Task: estimate the HSE06 hybrid DFT result for Sr3AlO [Pm-3m].
Answer: unit cell volume 139.2 Å³ and number of formula units Z 1

Task: estimate the DFT (PBEsol) result for triclinic In$_{6}$AsP$_{3}$Sb$_{2}$ [P1].
Answer: unit cell volume 343.9 Å³ and number of formula units Z 1

Task: estimate the HSE12s result for tetragonal NbRuCo$_{2}$ [P4/mmm].
Answer: unit cell volume 49.67 Å³ and number of formula units Z 1

Task: estimate the r2SCAN meta-GGA result for tetragonal La$_{2}$CoGa$_{10}$ [I4/mmm].
Answer: unit cell volume (26 atoms) 490.1 Å³ and volume per atom 18.85 Å³

Q: What does PET-OMat-S (machine-learned potential) give for monoclinic KFeTe$_{2}$ [C2/c]?
A: The unit cell volume is 530.2 Å³ and the number of formula units Z is 4.

Task: estimate the r2SCAN meta-GGA result for HfRuGe [P-62m].
Answer: unit cell volume 145.7 Å³ and number of formula units Z 3

Task: estimate the DFT (PBE) result for wurtzite ZnTe [P63mc].
Answer: unit cell volume (4 atoms) 118.1 Å³ and volume per atom 29.53 Å³

Q: What does DFT (PBEsol) give for Zr3CN2 [P-3m1]?
A: The unit cell volume is 145.7 Å³ and the number of atoms in the cell is 12.